DFT results

DFT (r2SCAN) run on NbMnSi in P-62m finished: C11 = 293 GPa, C12 = 68.2 GPa, C13 = 118 GPa, C33 = 223 GPa, C44 = 151 GPa